Formula & Symmetry & Method & Remark & Hole effective mass (harmonic mean over directions) [mₑ] \\
\hline
Rb$_{4}$F$_{3}$Br & No. 47 & r2SCAN & doubtful & 1.724 \\
HfZrSeS$_{5}$ & No. 6 & r2SCAN+rVV10 & - & 0.669 \\
SrCdH$_{2}$O$_{2}$F$_{2}$ & No. 6 & mTASK & doubtful & 3.315 \\